Calculations on tetragonal La2CoGa7 in #115 with DFT (PBE) yield a unit-cell volume (10 atoms) of 198.0 Å³.
Calculations on cubic PbGe3Te4 in #221 with DFT (r2SCAN) yield a unit-cell volume of 231.8 Å³ and a number of atoms in the cell of 8.
With DFT (PBEsol), we obtain for monoclinic VSnS4 in #14 a unit-cell volume of 224.6 Å³ and a number of formula units Z of 2.
With r²SCAN+rVV10, we obtain for rhombohedral Ge6SnSe8 in #148 a unit-cell volume (hexagonal axes) of 1165 Å³ and a number of formula units Z of 3.
Calculations on monoclinic Mg6AgIn3 in #11 with DFT (r2SCAN) yield a unit-cell volume (20 atoms) of 431.4 Å³.
Calculations on monoclinic WTlOBr4 in #12 with DFT (LDA) yield a unit-cell volume (Z = 2) of 327.5 Å³.
With hybrid DFT (HSE06), we obtain for hexagonal RbSnIO6 in #182 a unit-cell volume of 309.2 Å³, a number of formula units Z of 2 and a volume per atom of 17.18 Å³.
With HISS, we obtain for rhombohedral Hf2GaAl3 in #166 a unit-cell volume (hexagonal axes) of 303.6 Å³, a number of formula units Z of 3 and a volume per atom of 16.87 Å³.
Calculations on CoSnO2 in P63/mmc with DFT (r2SCAN) yield a unit-cell volume of 97.56 Å³ and a number of atoms in the cell of 8.
Calculations on trigonal HfZr3STe7 in #156 with rev-vdW-DF2 yield a unit-cell volume (12 atoms) of 346.4 Å³.
With DFT (r2SCAN), we obtain for Th6TcIn2 in P-62m a unit-cell volume of 261.4 Å³, a number of formula units Z of 1 and a volume per atom of 29.05 Å³.
Calculations on orthorhombic ordered Al0.5In0.5Pt in #25 with BLYP yield a unit-cell volume of 80.31 Å³ and a number of atoms in the cell of 4.
With PET-MAD-S 1.6+D3(BJ) (machine-learned potential), we obtain for ScInAlN3 in I4mm a unit-cell volume (Z = 2) of 128.7 Å³ and a volume per atom of 10.72 Å³.
Calculations on RhPt2 in I41/amd with DFT (PBEsol) yield a unit-cell volume of 348.4 Å³ and a number of formula units Z of 8.
With hybrid DFT (HSE06), we obtain for monoclinic Cs2I4O11 in #4 a unit-cell volume (Z = 2) of 668.4 Å³.
Calculations on CaInGa6 in Pmm2 with DFT (r2SCAN) yield a unit-cell volume (Z = 1) of 164.8 Å³.